Compound, Symmetry, Method, Remark, Magnetic moment [μB/formula unit]
CsIF8, #107, r²SCAN, -, 0.00
BaCaMnCoO5, I4/mmm, HSE, another spin order may be lower, 7.00
InSbSe, #6, rev-vdW-DF2, -, 0.00
MoLaN3, #15, HSE, -, 0.00
Sc5S7, P-1, r²SCAN, -, 0.00
MoLiOF4, #85, r2SCAN+U+rVV10, -, 0.00
ThNdAs2S2, #99, GGA-PBE, 4f moments left out, 0.00
NbTa5C6, #12, GGA-PBEsol, -, 0.00
L12 Ni3Mn, Pm-3m, MS2, -, 5.42
Pd2HfTaSe6, P2/m, r2SCAN+rVV10, -, 0.00
UKCsBr6, #216, LDA+U, another spin order may be lower, 2.00
ZnMnSe2, #115, rVV10, -, 0.00
cesium perchlorate (CsClO4), #164, r²SCAN, -, 0.00
AmKHP3O10, #2, r²SCAN, -, 6.00
BiRa2O3I, #11, r2SCAN+rVV10, -, 0.00
PtNO2F6, #65, TM, -, 1.00